First-principles data

crystal	space group	method	calculated band gap [eV]
CuCo7Nb3Ti	R3m	DFT (LDA)	0.00